Computed values

Calculations on Ba3Pt4In2Ga2 (P-3m1) with DFT-r2SCAN yield an absorption cross section per particle volume (C_abs/V) for a small sphere immersed in water, 400 to 700 nm of 25 μm²/μm³ and an absorption cross section per particle volume (C_abs/V) for a small sphere immersed in water, 700 to 1350 nm of 7.2 μm²/μm³.
With DFT-r2SCAN, we obtain for NiCu5Ga2 (P4/mmm) an absorption cross section per particle volume (C_abs/V) for a small sphere immersed in water, 400 to 700 nm of 22 μm²/μm³ and an absorption cross section per particle volume (C_abs/V) for a small sphere immersed in water, 700 to 1350 nm of 3.4 μm²/μm³.
With BEEF-vdW, we obtain for HfZr2S4Se2 (P-3m1) a lowest q = 0 optical phonon frequency ν_opt (minus sign if imaginary) of 12.97 cm^-1.
With r2SCAN+rVV10 shifted to the HSE06 gap, we obtain for Rb2ZrCl4F2 (C2/m) a direct-transition absorption onset at α = 1 × 10⁴ cm⁻¹ of 5.31 eV, a calculated offset of the absorption onset above the band gap of 0.22 eV, a direct-transition absorption onset at α = 10 × 10⁴ cm⁻¹ of 5.39 eV, an absorption coefficient at 589 nm from direct transitions of 0.00 per μm and an ideal solar cell efficiency for a 0.5 μm thick absorber with direct absorption only of 0.0 %.
With r2SCAN+rVV10, we obtain for HgZrSe2 (R-3m) an effective mass of conduction electrons within the a–b plane of 0.30 m_0 and an electron effective mass along c of 0.33 m_0.
With DFT-r2SCAN, we obtain for Sm2Rh3Ge5 (Ibam) a D(E_F) of 0.43 per eV per atom.
With DFT-HSE06, we obtain for Al6As5Sb (Pmm2) (same cell size and shape as Ga6As5Sb) a calculated smallest direct gap of 1.526 eV.
Calculations on MgGeSiO5 (C2/c) with DFT-r2SCAN yield a germanium 4s occupation number per atom of 0.5, an occupied Ge 4s band centre relative to the VBM of -8.38 eV, a germanium 4p occupation number per atom of 1.0, an occupied Ge 4p band centre relative to the VBM of -5.35 eV, a silicon 3p occupation number per atom of 0.9 and an occupied Si 3p band centre relative to the VBM of -4.49 eV.
Calculations on CaCo2O4 (Pnma) with r2SCAN+rVV10 yield a volume per atom of 9.2 Å³/atom.
With r2SCAN with HSE06 band edges, we obtain for a tin substitutional on bismuth (Sn_{Bi}) in Bi2ZnZrO6 (R3) (lattice site 3a (0 0 0.5), growth environment most favourable for its incorporation) a defect formation energy at mid-gap of 1.15 eV.
Calculations on KRhTe2 (P-3m1) with DFT (LDA) yield a directional harmonic mean hole mass ⟨1/m_h*⟩⁻¹ of 0.599 m_0.
Calculations on holes in InTaO4 (Cmmm) with HSE06 + spin-orbit coupling yield a thermoelectric power (TEP) at 600 K with doping of 1e+18 per cubic centimetre of 694 μV/K, a thermoelectric power (TEP) at 600 K with doping of 1e+19 per cubic centimetre of 496 μV/K, a thermoelectric power (TEP) at 600 K with doping of 1e+20 per cubic centimetre of 304 μV/K and a thermoelectric power (TEP) at 600 K with doping of 1e+21 per cubic centimetre of 162 μV/K.
Calculations on LiAsF6 (C2/m) with TASK yield an effective mass of electrons of 2.16 m_0.
Calculations on BaLaY3Si3O13 (P21) with DFT-r2SCAN yield a theoretical density of 5.00 g cm⁻³, an energy relative to competing phases of 18 meV/atom and a cohesive energy of the solid of 6.83 eV/atom.
With vdW-DF2, we obtain for a neutral interstitial hydrogen atom (H_{i}) in LaCoNi (P-6m2) (supercell size: 24 atoms) a near-Fermi-level density of states (DOS, window half-width ≈ 0.4 eV) of 1.100 states/eV per atom.
With MS1, we obtain for Al2PSb (R3m) ((10-10)-plane biaxial strain: -4.5%, cell clamped out of plane) an energy relative to the unstrained structure of 58.62 meV/atom and an average in-plane stress (tensile positive) of -9.094 GPa.
With MACE-MPA-0 (machine-learned potential), we obtain for quaternary Heusler MnCoNiSn (F-43m) (-1% biaxial strain in the (001) plane) a lowest q = 0 optical phonon frequency ν_opt (minus sign if imaginary) of 167.3 cm^-1.
With DFT-r2SCAN, we obtain for ScHfN2 (R-3m) a mean Bader atomic volume of scandium of 8.9 Å³, a mean Bader atomic volume of hafnium of 10.8 Å³ and a mean Bader atomic volume of nitrogen of 13.1 Å³.
With r2SCAN+rVV10, we obtain for C12H12BiI3N2 (P-1) a C11 of 36.5 GPa, a C12 of 22.6 GPa, a C13 of 2.0 GPa, a C22 of 40.3 GPa, a C23 of 3.7 GPa and a C33 of 12.0 GPa.
Calculations on a nickel substitutional on palladium (Ni_{Pd}) in Nb6VPd (I4/mmm) (substitution level 1/4) with DFT-r2SCAN yield a substitution energy of 0.49 eV.
Calculations on KReBr6 (C2/c) with DFT-HSE06 yield a calculated min. direct gap of 0.64 eV.
Calculations on LaMg6In2 (P4/mmm) with DFT-r2SCAN yield a ⟨ε_2^inter⟩ (800–2500 nm) of 50.
With DFT-r2SCAN, we obtain for Ta3Ga2N (P4132) an average partial charge on tantalum by Bader partitioning of 0.91 e, an average partial charge on gallium by Bader partitioning of -0.46 e and an average partial charge on nitrogen by Bader partitioning of -1.80 e.
With DFT-r2SCAN, we obtain for RbLiDy2O4 (Cmcm) (remark: 4f levels left out) an energy above the ground-state hull of 0.0 meV/atom and a theoretical density of 6.88 g cm⁻³.